Calculated properties

- orthorhombic SnSr2S4 (space group Cmmm, #65): r2SCAN+rVV10 C11 67.6 GPa, C12 25.5 GPa, C13 28.7 GPa, C22 89.5 GPa, C23 21.1 GPa, C33 92.6 GPa
- monoclinic WMnBiO6 (space group Cc, #9), at 600 K: r2SCAN+U cubic anharmonic force as a percentage of the harmonic force at classical thermal displacements 22, percentage contribution of four-phonon processes to the scattering of heat-carrying phonons 18, wave-like tunneling share of κ_L in percent 54
- 2H-tungsten diselenide (space group P63/mmc, #194), electron transport: r2SCAN+SOC (remark: The undoped crystal's own electrons and holes change the coefficient by 10 μV/K or more up to 10¹⁸ per cm³ at 900 K, and the second set's often at heavier doping and lower temperature too. Those values hang on the gap, and on giving electrons and holes the same relaxation time. r2SCAN usually makes a gap too narrow. HSE06 gives these bands a gap of 1.40 eV) Seebeck coefficient at 600 K and a carrier concentration of 1e+18 cm⁻³ -661 uV/K, Seebeck coefficient at 600 K and a carrier concentration of 1e+19 cm⁻³ -463 uV/K, Seebeck coefficient at 600 K and a carrier concentration of 1e+20 cm⁻³ -270 uV/K, Seebeck coefficient at 600 K and a carrier concentration of 1e+21 cm⁻³ -111 uV/K
- rhombohedral SnIn2Au2Sb (space group R3m, #160): BEEF-vdW theoretical bandgap 0.0 eV